Zr3Hg2H4(105) surface in I4/mmm, #139 | r2SCAN+rVV10 | work function: 4.25 eV
Rb2AgNbSe4 in Fddd, #70 | the Bethe-Salpeter equation (on r2SCAN's bands) | total oscillator strength of the first bright exciton: 0.11 per nm³ | height of the lowest singlet exciton above the lowest triplet: 176.3 meV | best-polarised oscillator strength of the first bright exciton: 0.3 per nm³ | binding energy of the lowest singlet exciton by the Bethe-Salpeter equation: 0.794 eV | height of the first bright exciton above the lowest singlet: 269 meV | separation of the lowest singlet from the first that isn't dark: 105 meV
Tl4HfSe4 in P-43m | r2SCAN+rVV10 | density: 7.61 g/cm³ | energy above competing phases: 140 meV/atom | cohesive energy: 3.69 eV/atom
UMn4Al8 in I4/mmm, #139 | DFT-r2SCAN | magnetic moment: 0.62 μB per atom
rutile-type zirconium dioxide | r2SCAN, from the elastic constants | longitudinal sound speed of a polycrystal: 8.07 km/s | shear sound speed of a polycrystal: 4.32 km/s | Debye temperature from the elastic constants: 598 K; vs observed: ZrO2 (phase not stated): longitudinal speed of sound = 7020 m/s (ceramic, sample density 5.70 g/cm3), transverse speed of sound = 3660 m/s (ceramic, sample density 5.70 g/cm3)
defect chalcopyrite cadmium thioaluminate in I-4, #82 | DFT-PBEsol | formation energy: -0.97 eV per atom
Sn5SiO4(PO4)2 in Iba2, #45 | DD-r2SCANH with spin-orbit coupling | theoretical band gap: 5.29 eV
Sr2Cu2Ga in P-3m1, #164 | r2SCAN with the coupling to phonons | Sommerfeld coefficient γ in r2SCAN: 7.92 mJ/(mol K²)